Task: estimate the r²SCAN+rVV10 result for Cl$_6$FeMo (space group Cc).
Answer: unit cell volume 742.4 Å³ and number of formula units Z 4

Task: estimate the r²SCAN result for Li3Pd2Pt (space group P-3m1).
Answer: volume of the unit cell (Z = 1) 81.96 Å³

Task: estimate the PET-MAD-S 1.6 (machine-learned potential) result for CInLa$_3$ (space group Pm$\bar{3}$m).
Answer: cell volume (Z = 1) 141.2 Å³ and volume per atom 28.23 Å³

Task: estimate the Vashishta (force field) result for 6H-CSi (space group P6$_3$mc).
Answer: cell volume (Z = 6) 123.8 Å³

Q: What does r²SCAN give for LiO$_6$OsSm$_2$ (space group P2$_1$/c)?
A: The unit cell volume is 236.8 Å³ and the number of atoms in the cell is 20.

Q: What does optPBE-vdW give for Zr4AgCu (space group Cmmm)?
A: The cell volume (12 atoms) is 247.9 Å³.

Task: estimate the rMS-RPBEl result for AuMn$_2$RuSb$_2$ (space group P$\bar{4}$m2).
Answer: unit cell volume 120.3 Å³ and number of formula units Z 1

Q: What does GGA-PBE give for B$_2$CTh (space group Pmma)?
A: The unit cell volume (Z = 2) is 98.80 Å³ and the volume per atom is 12.35 Å³.